First-principles data

| Formula | Space group | System | Theory | Remark | Result |
|---|---|---|---|---|---|
| Zr$_4$BN | Imma | - | r2SCAN meta-GGA | - | width of the energy range where the principal components of Re ε differ in sign 0.00 eV; average interband ε₂ between 800 and 2500 nm 39 |
| Hg$_2$Ni$_3$TeO$_8$ | P4$_3$32 | - | r2SCAN+U | - | B$_0$ 146 GPa |
| Ta$_2$Mo$_4$BC$_3$ | Amm2 | - | DFT (PBEsol) | - | ΔH$_f$ -0.01 eV atom⁻¹ |
| Cs$_2$GeSeTe | P2$_1$/m | - | DD-RSH-CAM | - | calculated lowest direct bandgap 2.226 eV |
| SrSc$_5$Al$_3$ | P6$_3$/mcm | - | r2SCAN meta-GGA | - | Sc 3d orbital occupancy per atom 1.8; occupied Sc 3d band center relative to the Fermi level -1.19 eV; Al 3p orbital occupancy per atom 2.9; occupied Al 3p band center relative to the Fermi level -1.64 eV |
| Ba2CaUO6 | C2/m | Ca on U's site | r2SCAN with HSE06 band edges | - | trap level E$_t$ − E$_v$ (-/2-) 1.83 eV; trap depth E$_c$ − E$_t$ (-/2-) 2.28 eV; trap level E$_t$ − E$_v$ (2-/3-) 2.02 eV; trap depth E$_c$ − E$_t$ (2-/3-) 2.09 eV; trap level E$_t$ − E$_v$ (3-/4-) 2.18 eV; trap depth E$_c$ − E$_t$ (3-/4-) 1.93 eV |
| BaIn$_2$GaGe | Imm2 | - | r2SCAN meta-GGA | - | reflectivity at 450 nm 63 %; reflectivity at 550 nm 58 %; reflectivity at 633 nm 60 %; reflectivity at 650 nm 60 % |
| rhombohedral BaTiO$_3$ | R3m | Cu$_{\mathrm{Ti}}$ defect | r2SCAN with HSE06 band edges | further charges may be stable | zero-phonon line (ZPL) for electron capture at q = -1 2.38 eV; structural relaxation energy after a defect of charge -1 captures an electron 0.75 eV; ⟨ħω⟩ (e⁻ capture, initial q = -1) 73 meV; Huang–Rhys factor S (lower bound, electron capture, q = -1) 10.2; classical activation energy for non-radiative electron capture by a centre of charge -1 0.89 eV; E$_{em}$ (radiative e⁻ capture, initial charge -1) 1.63 eV |